Simulation summary

formula & space group & theory & remark & formation energy from the elements [eV atom⁻¹] \\
\hline
Ba5 Ga5 Ge1 & P$\bar{6}$m2 & r2SCAN & - & -0.55 \\
P1 Pd1 Si1 & C2/m & r2SCAN & - & -0.36 \\
NaBaSeF & P4/nmm & PET-MAD-S 1.6 (machine-learned potential) & - & -2.66 \\
O16 Ra1 Ta6 & Amm2 & r2SCAN & - & -3.14 \\
Al2 Si1 Ti1 & Cmcm & SCAN+rVV10 & - & -0.31 \\
Cs2 I2 K1 Na1 O1 & Immm & LDA & doubtful: it includes the strain energy of another functional's geometry & -1.58 \\
W2RuAg & Cmmm & PET-OMAD-S (machine-learned potential) & - & 0.42 \\
C$_{5}$H$_{4}$Cl$_{2}$OS$_{2}$ & C2/c & r2SCAN+D3(BJ)-ATM & - & -0.25 \\
B2 Ta2 W1 & P4/mbm & BEEF-vdW & - & -0.68 \\
Fe11 Sb10 Ta9 & P$\bar{4}$m2 & r2SCAN & - & -0.14 \\
LaCo2Cu & R3m & r2SCAN & - & -0.02 \\
potassium hypochromate & Fmm2 & r2SCAN+U & - & -1.96 \\
Mg4 S5 Zn1 & I$\bar{4}$m2 & PBEsol & - & -1.29 \\
Ag2 Mg1 Sc1 & Fm$\bar{3}$m & r2SCAN & - & -0.26 \\
Hf1 Nb1 S4 & P$\bar{6}$m2 & LDA & doubtful: it includes the strain energy of another functional's geometry & -1.33 \\
ZrSn & Cmcm & HSE06 & - & -0.53 \\